AMSET without the carriers' screening of phonons (r2SCAN's bands fitted to HSE06's, with spin-orbit coupling) gives ordered MgSe0.5S0.5 [R-3m] (temperature: 600, bands: hse06, carriers: electrons, doping: 19) a Seebeck coefficient with 10¹⁹ electrons per cm³ at 600 K by AMSET of -317 μV/K, a peak power factor with electrons at 600 K by AMSET of 7.5 μW/(cm K²), a peak power factor with electrons at 600 K by AMSET along the best axis of 7.5 μW/(cm K²), a ratio of the best axis's peak power factor with electrons at 600 K by AMSET to the worst axis's at that doping of 1.0 and a peak figure of merit with electrons at 600 K for an assumed lattice of 0.32.

AMSET, without screening, in r2SCAN with spin-orbit coupling gives CdAlSbTe [R3m] (temperature: 600, carriers: electrons, doping: 19) a Seebeck coefficient with 10¹⁹ electrons per cm³ at 600 K by AMSET of -190 μV/K.